crystal; symmetry; method; remark; result
TiCrN2; P-6, #174; DFT (PBEsol); -; magnetic moment 0.19 μB/formula unit
CaFe4As12 skutterudite; -; DFT (r2SCAN); -; net magnetic moment 0.00 μB/formula unit
YSc2Mg2; I4/mmm; DFT (PBEsol); -; net magnetic moment 0.00 μB/formula unit
CrMo2C2; C2/m, #12; DFT (PBEsol); another spin order may be lower; total spin moment 1.10 μB/formula unit
Sr2NiGa; R3m; DFT (r2SCAN); -; magnetic moment 0.00 μB per formula unit
CoPt3As8; R-3, #148; DFT (r2SCAN); -; total spin moment per formula unit 0.00 μB
FeMoS4Cl; P4/nmm; hybrid DFT (HSE06); -; magnetic moment 0.00 μB per formula unit
Cs2TlFeF6; Fm-3m, #225; r²SCAN+U; -; net magnetic moment 0.00 μB per formula unit
Hg3Ga2Se6; R3, #146; r²SCAN+rVV10; -; total magnetic moment 0.00 μB per formula unit
FeNi4GeTe2; R3m, #160; DFT (r2SCAN); the magnetic order is undecided; total spin moment 0.00 μB/formula unit
BaTi5GaN2; Cmcm, #63; DFT (r2SCAN); the magnetic order is undecided; net moment 0.1 μB/formula unit
Fe2MnGa; P4/mmm; DFT (r2SCAN); -; total magnetic moment 8.15 μB/formula unit
LiAlSiC2; P21/c; DFT (r2SCAN); -; total spin moment per formula unit 0.00 μB
UNiGa5; P4/mmm, #123; DFT (PBEsol); "not the ground state; doubtful"; magnetic moment per formula unit 1.11 μB
Li2CdGe; F-43m, #216; HSEsol; -; net magnetic moment 0.00 μB per formula unit
CsRbCrO3; Cmce, #64; DFT (r2SCAN); -; magnetic moment 0.00 μB/formula unit
potassium trichlorocuprate(I); Pnma, #62; DFT (r2SCAN); -; net magnetic moment 0.00 μB per formula unit
Ti13Sn8N7; R3m, #160; DFT (r2SCAN); the magnetic order is undecided; magnetic moment 0.17 μB/formula unit
KLaTe2; Fd-3m, #227; DFT (PBE); -; total magnetic moment per formula unit 0.00 μB
Ti5CAs3; P63/mcm; DFT (r2SCAN); -; total spin moment per formula unit 0.00 μB
La2Co2NiPtAs4; C222, #21; optB88-vdW; another spin order may be lower; total magnetic moment 2.12 μB per formula unit
TaGaCo2; I4/mmm, #139; PBEsol+SOC; another spin order may be lower; net moment per formula unit 1.91 μB
Sc2MnNiO6; P21/c; hybrid DFT (HSE06); -; magnetic moment 5.0 μB per formula unit
Pa2SiC2; I4/mmm, #139; DFT (PBEsol); -; total spin moment per formula unit 0.00 μB